Yb(NH2)2 (I41/amd) by r²SCAN -> convex hull distance ΔE_hull 15 meV atom⁻¹, crystal binding energy relative to isolated atoms 3.64 eV per atom, DOS at EF 0.40 per eV per atom, Sommerfeld parameter γ from the bare DOS at EF 6.65 mJ/(mol K²), ρ 4.97 g/cc, formation enthalpy with spin-orbit coupling -0.640 eV per atom
LaMg3Pd (P21/m) by r²SCAN -> convex hull distance ΔE_hull 47 meV atom⁻¹, crystal binding energy relative to isolated atoms 3.03 eV per atom, DOS at EF 0.46 per eV per atom, Sommerfeld parameter γ from the bare DOS at EF 5.45 mJ/(mol K²), ρ 4.43 g/cc
C6PbSi2Ti9 (P-3m1) by r2SCAN, harmonic -> first phonon band gap edge ratio from r2SCAN (upper/lower, 1 when there is no gap) 1.28, zero-point energy (r2SCAN) 69.1 meV atom⁻¹, DFT (r2SCAN) vibrational entropy at T = 298 K 319 J/(mol K)
La7In3N2 (Cmmm) by r²SCAN -> convex hull distance ΔE_hull 39 meV atom⁻¹, crystal binding energy relative to isolated atoms 4.63 eV per atom, DOS at EF 0.71 per eV per atom, Sommerfeld parameter γ from the bare DOS at EF 20.0 mJ/(mol K²), ρ 6.74 g/cc
gold ruthenium bromide Au2RuBr6 (R-3) by PBEsol+DMFT -> γ 31.914 mJ/(mol K²)
zinc gallium antimonide ZnGa3Sb4 (I-42m) by r2SCAN+rVV10 -> convex hull distance ΔE_hull 32 meV atom⁻¹, crystal binding energy relative to isolated atoms 2.88 eV per atom, DOS at EF 0.29 per eV per atom, Sommerfeld parameter γ from the bare DOS at EF 5.52 mJ/(mol K²), ρ 5.63 g/cc, formation enthalpy with spin-orbit coupling -0.141 eV per atom
WRu2In (P4/mmm) by PBEsol+DMFT -> γ 9.580 mJ/(mol K²)
Ti-Mo-Rh compound Ti2MoRh (P4/mmm) by r²SCAN -> convex hull distance ΔE_hull 26 meV atom⁻¹, crystal binding energy relative to isolated atoms 5.65 eV per atom, DOS at EF 0.82 per eV per atom, Sommerfeld parameter γ from the bare DOS at EF 7.68 mJ/(mol K²), ρ 8.07 g/cc
a-SiO2–MgO (66 mol% SiO2, 34 mol% MgO) by r2SCAN+rVV10 (remark: a learned potential made the glass) -> vibrational entropy at 300 K 1.76 k_B per atom, zero-point vibrational energy (ZPVE) 96.1 meV atom⁻¹
TiNbO4 (Cm) by r²SCAN -> convex hull distance ΔE_hull 22 meV atom⁻¹, crystal binding energy relative to isolated atoms 6.79 eV per atom, DOS at EF 0.05 per eV per atom, Sommerfeld parameter γ from the bare DOS at EF 0.72 mJ/(mol K²), ρ 5.07 g/cc
Ba2CaCu2MoO8 (P4/mmm) by r2SCAN+U -> convex hull distance ΔE_hull 90 meV atom⁻¹, DOS at EF 0.11 per eV per atom, Sommerfeld parameter γ from the bare DOS at EF 3.5 mJ/(mol K²), ρ 6.00 g/cc
titanium niobium sulfide TiNbS4 (C2/m) by PBEsol+DMFT -> γ 6.696 mJ/(mol K²)